r²SCAN+U+rVV10 predicts that Cl3FrV (space group P6_3/mmc) has a conduction-band density-of-states effective mass of 5.0 m_e, an effective density of states in the conduction band at 300 K of 2.8e+20 cm⁻³, a separation between the lowest conduction band and the next one of the same spin of 0.00 eV, a hole effective mass m_h* of 18 m_e, a hole density-of-states effective mass of 17 m_e and a 300 K effective density of valence-band states N_V of 1.8e+21 cm⁻³.
r²SCAN+U+rVV10 gives Br3InV (space group Pnma) a principal EFG component V_zz at the In site of -3.22 ×10²¹ V/m², a η_Q(In) of 0.58, an abs(C_Q) for In of 60.1 MHz, a highest NQR transition frequency for In of 9.73 MHz, a principal EFG component V_zz at the V site of 0.60 ×10²¹ V/m² and a η_Q(V) of 0.86.
r²SCAN+U predicts that CoF5Y (space group C2/c) (300 K) has a third-order anharmonic force in classically sampled thermal configurations as a percent of the harmonic force of 21, a four-phonon share of heat-carrying phonon scattering in per cent of 27 and a percentage contribution of tunneling to thermal conductivity of 25.
HSE06 gives Be incorporated on the Ga sublattice adjacent to Zn incorporated on the Ga sublattice in β-gallium sesquioxide (remark: the host may rearrange around Be_Ga–Zn_Ga(+1)) an association energy for (Be_{Ga}–Zn_{Ga})^{•} from Be_{Ga}^{×} + Zn_{Ga}^{•} (energy released on pairing) of 0.62 eV.
HSE06+D3(BJ) predicts that NdHI2 (space group P63/mmc) (on the lattice of LaHI2) has a highest spin magnetic moment among all atomic sites of 2.938 μB.
r²SCAN+rVV10 shifted to the HSE06 gap gives Ba5Sb2 (space group C2/c) a RI at 589 nm (21° from the c axis) of 2.90, a refractive index n along [010] at λ = 589 nm of 2.99 and a refractive index at 589 nm in a direction 14° from the a axis of 3.36.
HSE06 gives S incorporated on the O sublattice adjacent to an O-site vacancy in alpha-quartz silicon(IV) oxide (space group P3_221) (remark: S_O–v_O(+2) has rearranged away from the named sites; S_O–v_O(+2) may not be converged) a transition level (2+/0) above E_v of 2.67 eV and a transition level (2+/0) below E_c of 5.11 eV.
r2SCAN gives N7P4Rb (space group Pnma) a non-SOC r2SCAN band gap of 4.44 eV.
HSE06 predicts that InS6Tb3 (space group Pnnm) (remark: 4f levels left out) has a computed band gap of 1.78 eV.
r²SCAN+rVV10 gives Pm-3m ZrRu(100) on Pnnm PtGe2(101) a W_sep of 3.94 J/m2 and a smallest cross-interface atomic separation of 2.72 Å.
HSE06+D3 gives S24Sn11Te (space group R-3) a bandgap calculated with spin–orbit coupling (SOC) of 1.68 eV, a theoretical density of 4.64 g/cm3 and an energy above the lowest-energy combination of other phases of 14 meV per atom.
PET-OMat-S+D3(BJ) (machine-learned potential) predicts that Na5CuSb2 (space group R-3m) has a bulk elastic modulus of 25 GPa.